r2SCAN+rVV10 gives tetragonal barium strontium magnesium oxide (Ba$_{2}$SrMgO) (P4/mmm) an average partial charge on barium by Bader partitioning of 0.97 e, an average partial charge on strontium by Bader partitioning of 1.16 e, an average partial charge on magnesium by Bader partitioning of -1.57 e and an average partial charge on oxygen by Bader partitioning of -1.53 e.
r2SCAN gives tetragonal PdB$_{2}$O$_{4}$ (I$\bar{4}$2d) an average partial charge on palladium by Bader partitioning of 1.01 e, an average partial charge on boron by Bader partitioning of 2.44 e and an average partial charge on oxygen by Bader partitioning of -1.47 e.
r2SCAN gives Ca2MgPt2Sn3 (Cm) an average partial charge on calcium by Bader partitioning of 1.38 e, an average partial charge on magnesium by Bader partitioning of 1.50 e, an average partial charge on platinum by Bader partitioning of -1.92 e and an average partial charge on tin by Bader partitioning of -0.14 e.
r2SCAN gives trigonal Hf$_{6}$C$_{2}$N$_{3}$ (P$\bar{3}$1m) an average partial charge on hafnium by Bader partitioning of 1.66 e, an average partial charge on carbon by Bader partitioning of -2.08 e and an average partial charge on nitrogen by Bader partitioning of -1.93 e.
r2SCAN predicts that rhombohedral SrHfO$_{3}$ (strontium hafnium oxide) (R$\bar{3}$) has an average partial charge on strontium by Bader partitioning of 1.62 e, an average partial charge on hafnium by Bader partitioning of 2.66 e and an average partial charge on oxygen by Bader partitioning of -1.43 e.
r2SCAN gives tetragonal Nb$_{4}$SiBi$_{2}$ (I4/mcm) an average partial charge on niobium by Bader partitioning of 0.68 e, an average partial charge on silicon by Bader partitioning of -1.10 e and an average partial charge on bismuth by Bader partitioning of -0.81 e.
r2SCAN gives orthorhombic Ti$_{3}$CSb (Cmcm) an average partial charge on titanium by Bader partitioning of 1.26 e, an average partial charge on carbon by Bader partitioning of -2.19 e and an average partial charge on antimony by Bader partitioning of -1.58 e.
r2SCAN predicts that Sr3Pt8In (R3m) has an average partial charge on strontium by Bader partitioning of 1.38 e, an average partial charge on platinum by Bader partitioning of -0.61 e and an average partial charge on indium by Bader partitioning of 0.69 e.
r2SCAN+rVV10 predicts that monoclinic As$_{3}$Se$_{4}$ (C2/m) has an average partial charge on arsenic by Bader partitioning of 0.50 e and an average partial charge on selenium by Bader partitioning of -0.38 e.
r2SCAN predicts that hexagonal Mn$_{4}$GeSiC$_{2}$ (P$\bar{6}$m2) has an average partial charge on manganese by Bader partitioning of 0.86 e, an average partial charge on germanium by Bader partitioning of -0.42 e, an average partial charge on silicon by Bader partitioning of -0.33 e and an average partial charge on carbon by Bader partitioning of -1.34 e.
r2SCAN gives rhombohedral potassium calcium rhodium oxide (KCa$_{3}$RhO$_{6}$) (R$\bar{3}$c) an average partial charge on potassium by Bader partitioning of 0.77 e, an average partial charge on calcium by Bader partitioning of 1.59 e, an average partial charge on rhodium by Bader partitioning of 1.68 e and an average partial charge on oxygen by Bader partitioning of -1.20 e.
r2SCAN gives orthorhombic sodium barium osmium oxide (Na$_{2}$BaOsO$_{5}$) (Immm) an average partial charge on sodium by Bader partitioning of 0.89 e, an average partial charge on barium by Bader partitioning of 1.60 e, an average partial charge on osmium by Bader partitioning of 2.53 e and an average partial charge on oxygen by Bader partitioning of -1.18 e.
r2SCAN gives monoclinic rhodium iridium telluride (Rh$_{2}$IrTe$_{6}$) (C2/m) an average partial charge on rhodium by Bader partitioning of -0.20 e, an average partial charge on iridium by Bader partitioning of -0.39 e and an average partial charge on tellurium by Bader partitioning of 0.13 e.
r2SCAN gives orthorhombic scandium gallium sulfide (ScGaS$_{3}$) (Pnma) an average partial charge on scandium by Bader partitioning of 1.88 e, an average partial charge on gallium by Bader partitioning of 1.30 e and an average partial charge on sulfur by Bader partitioning of -1.06 e.
r2SCAN predicts that SrNb2O3(PO4)2 (R-3m) has an average partial charge on strontium by Bader partitioning of 1.73 e, an average partial charge on niobium by Bader partitioning of 2.98 e, an average partial charge on phosphorus by Bader partitioning of 3.89 e and an average partial charge on oxygen by Bader partitioning of -1.41 e.
r2SCAN gives orthorhombic sodium palladium hydride (NaPd$_{3}$H$_{2}$) (Cmmm) an average partial charge on sodium by Bader partitioning of 0.79 e, an average partial charge on palladium by Bader partitioning of -0.17 e and an average partial charge on hydrogen by Bader partitioning of -0.14 e.